ordered GeAs0.5P0.5 in Cm, No. 8 by MACE-MPA-0+D3(BJ) (machine-learned potential) → unit cell volume (24 atoms) 525.2 Å³
WOI3 in P42/mnm, No. 136 by r²SCAN+U+rVV10 → unit cell volume 609.8 Å³, number of atoms in the cell 20
Cs4Au2PBi in Amm2, No. 38 by GGA-PBEsol → unit cell volume (Z = 2) 609.0 Å³
Ba2CuZrN3 in P21/c by r²SCAN+rVV10 → unit cell volume 555.2 Å³, number of formula units Z 4
In5GaAl2P8 in Amm2, No. 38 by PET-OMat-S (machine-learned potential) → unit cell volume 773.3 Å³, number of atoms in the cell 32
Ni5CuIn2 in R-3m, No. 166 by GGA-PBEsol → unit cell volume (hexagonal axes) 303.2 Å³, number of atoms in the cell 24
KRhGeO4 in Pnma, No. 62 by r²SCAN → unit cell volume (28 atoms) 389.8 Å³
indium(III) sulfide (In2S3) in R-3c, No. 167 by r²SCAN+rVV10 → unit cell volume (hexagonal axes, Z = 6) 661.8 Å³
SrMgCdP2 in C2/m by GGA-PBEsol → unit cell volume (20 atoms) 457.6 Å³
TlO in I4/mmm, No. 139 by DFT-LDA → unit cell volume (Z = 4) 154.6 Å³
PbGe4C in P3m1 by HSE → unit cell volume 122.5 Å³, number of formula units Z 1
NbO2I in Ama2, No. 40 by r²SCAN+rVV10 → unit cell volume (Z = 4) 308.8 Å³
Ta7Mo in Im-3m by r²SCAN → unit cell volume (Z = 2) 282.6 Å³
AgAu2AsTe4 in I-42m, No. 121 by PET-MAD-S 1.6 (machine-learned potential) → unit cell volume (16 atoms) 499.7 Å³
ordered SrSe0.5S0.5 in I41/amd, No. 141 by r²SCAN+rVV10 → unit cell volume 461.1 Å³, number of atoms in the cell 16
HfTiGe2Si2 in C2 by GGA-PBEsol → unit cell volume 188.2 Å³, number of formula units Z 2
Lu3Se4Cl in Cc, No. 9 by GGA-PBE → unit cell volume 897.0 Å³, number of atoms in the cell 32
2H-germanium carbide by GFN1-xTB (tight binding) → unit cell volume 49.71 Å³, number of atoms in the cell 4
Ga3P2As in P3m1 by GFN1-xTB (tight binding) → unit cell volume (6 atoms) 137.8 Å³, volume per atom 22.96 Å³
LiTaMo2O6 in R3, No. 146 by r²SCAN+U → unit cell volume (hexagonal axes) 356.1 Å³, number of formula units Z 3
tetragonal germanium phosphide by SCAN → unit cell volume 71.29 Å³, number of atoms in the cell 4
Pd5Sn7 in I4mm, No. 107 by HSE03 → unit cell volume 504.5 Å³, number of atoms in the cell 24, volume per atom 21.02 Å³
NiOsAl4B4 in P4/m, No. 83 by GGA-PBEsol → unit cell volume (10 atoms) 100.6 Å³
Ca2AuMg in P4/mmm by MACE-MPA-0 (machine-learned potential) → unit cell volume (Z = 1) 108.3 Å³